Computed values

Calculations on FeCo2NiB4 in No. 6 with LDA yield a total magnetic moment of 0.01 μB/formula unit.
With r²SCAN, we obtain for CrNbTe4 in No. 65 (remark: another spin order may be lower) a total magnetic moment per formula unit of 3.10 μB.
Calculations on Co3Zn4 in No. 166 with AM05 yield a total magnetic moment of 3.72 μB per formula unit.
With r2SCAN+SOC, we obtain for YCo2P2 in I4/mmm (remark: other calculations of this phase find no net moment) a total magnetic moment per formula unit of 1.61 μB.
Calculations on LiCd2AlTe4 in No. 82 with r²SCAN yield a magnetic moment of 0.00 μB/formula unit.
Calculations on Re2MnCuSi5 in No. 44 with r²SCAN yield a total magnetic moment of 0.00 μB/formula unit.
With HSE06, we obtain for MgBe4CdAs4 in No. 164 a total magnetic moment per formula unit of 0.00 μB.
Calculations on Ca2Ga2TeO8 in No. 12 with r²SCAN yield a total magnetic moment per formula unit of 0.00 μB.
With r2SCANh, we obtain for In7Al8IrO24 in No. 164 a magnetic moment per formula unit of 0.00 μB.
With HSE12, we obtain for VW3Se5Te3 in No. 156 (remark: another spin order may be lower) a total moment μ_tot of 1.65 μB per formula unit.
With r2SCAN+rVV10, we obtain for Nb3SbS6 in P-1 (remark: the magnetic order is undecided) a total spin moment per formula unit of 0.00 μB.
With r²SCAN, we obtain for Ba2ThZrO6 in P4/mbm a magnetic moment of 0.00 μB per formula unit.
Calculations on YbHfCo4 in No. 216 with r²SCAN yield a net moment of 4.43 μB/formula unit.
Calculations on V12RhGe3 in Pmmm with r²SCAN yield a magnetic moment of 0.00 μB per formula unit.
Calculations on CoCu5 in No. 6 with LDA (remark: another spin order may be lower) yield a magnetic moment of 1.29 μB per formula unit.
With r2SCAN+rVV10, we obtain for Cs2RbInBr6 in No. 225 a net magnetic moment of 0.00 μB/formula unit.
Calculations on Cd3SeS2 in No. 36 with r²SCAN yield a magnetic moment of 0.00 μB per formula unit.
Calculations on Th6GeSi2 in I4/mcm with r²SCAN yield a magnetic moment of 0.00 μB per formula unit.
Calculations on Ta3ZnN in Cmcm with r²SCAN yield a total magnetic moment of 0.00 μB per formula unit.
With r²SCAN, we obtain for RbAuF2 in No. 123 a magnetic moment per formula unit of 0.00 μB.
With r²SCAN, we obtain for Ni5PtZn2 in No. 115 a total spin moment of 3.11 μB/formula unit.
Calculations on InTa2N2 in No. 139 with r²SCAN yield a magnetic moment of 0.00 μB/formula unit.
With GGA-PBE, we obtain for Cs2BaVI6 in No. 14 a magnetic moment of 0.00 μB/formula unit.
Calculations on CuMnOF2 in No. 1 with r2SCAN+rVV10 yield a magnetic moment of 4.0 μB per formula unit.